{"formula": "tetragonal CuAl2AsSe2", "sg": "#119", "case": "(1 0 0) facet, t_film = 5.9 Å", "xc": "GGA-PBEsol", "remark": "doubtful", "work function Φ [eV]": 4.76}
{"formula": "monoclinic MgSnP2O8", "sg": "#12", "case": "-1.5% equibiaxial strain in (100), other strain components zero", "xc": "HSE06+BSE", "binding energy E_bind of the lowest momentum-direct exciton [eV]": 0.672, "BSE refractive index at 589 nm": 1.769}
{"formula": "tetragonal Ta9VO25", "sg": "#82", "case": "missing O atom (Va_O), Wyckoff site 8g, x = 0.18, y = 0.78, z = 0.01", "xc": "r2SCAN with HSE06 band edges", "remark": "further charges may be stable", "ZPL for capture of a valence-band hole (initial charge state +1) [eV]": 3.12, "lattice relaxation energy for hole capture by the +1 charge state [eV]": 1.04, "mean phonon energy E_ph for capture of a hole by the +1 charge state [meV]": 90, "lower-bound Huang-Rhys factor for capture of a hole by the defect with charge +1": 11.5, "classical barrier for nonradiative hole capture in charge state +1 [eV]": 1.03, "peak emission energy E_em for hole capture at charge +1 (if radiative) [eV]": 2.07}
{"formula": "MgCdZn5O7", "sg": "R3m", "xc": "DFT-LDA", "directional harmonic mean hole mass ⟨1/m_h*⟩⁻¹ [m_0]": 0.857}
{"formula": "2H-VSe2", "sg": "#194", "xc": "r2SCAN+rVV10", "electron band mass [m_0]": 1.30}
{"formula": "Ni2Si", "sg": "Pnma", "xc": "r²SCAN", "charge-current spin polarization P_j (majority spin positive) [%]": 0.00, "ħω_p (minimum over directions) [eV]": 4.16, "max. eigenvalue of the ω_p tensor [eV]": 4.50, "electron mean free path–resistivity product λρ_0 [10⁻¹⁶ Ω m²]": 11.6, "resistivity × electron MFP, best axis [10⁻¹⁶ Ω m²]": 10.5, "resistivity scaling figure of merit ρ_0 × λ (worst axis) [10⁻¹⁶ Ω m²]": 12.9}
{"formula": "tetragonal RhNi4", "sg": "#139", "case": "(1 1 0) facet, t_film = 7.2 Å", "xc": "HSE", "remark": "doubtful: the run may have ended in a false, metastable or unconverged electronic or spin state", "work function Φ [eV]": 4.48}
{"formula": "monoclinic AuO", "sg": "#14", "xc": "r2SCAN+rVV10", "calculated energy band gap [eV]": 0.63}
{"formula": "CuHgZnF6", "sg": "C2/c", "xc": "r2SCAN+U", "Cu-projected spin moment magnitude from a calculation with spin-orbit coupling [Bohr magnetons]": 0.80, "total spin magnetic moment with spin-orbit coupling [μB per formula unit]": 1.00}
{"formula": "orthorhombic Mg2AlTaN4", "sg": "#31", "xc": "r²SCAN", "energy above the convex hull [meV/atom]": 54, "energy of cohesion [eV atom⁻¹]": 5.61, "mass density [g/cm3]": 5.26, "SOC-corrected formation energy [eV atom⁻¹]": -1.345}
{"formula": "orthorhombic AlBS3", "sg": "#36", "xc": "r2SCAN with the gap of HSE06, with independent particles", "maximum principal long-wavelength index of refraction": 2.60, "single-oscillator energy E_0 [eV]": 5.4}
{"formula": "tetragonal FePdPt2", "sg": "#123", "xc": "r²SCAN", "magnetic moment per atom [μ_B/atom]": 1.04}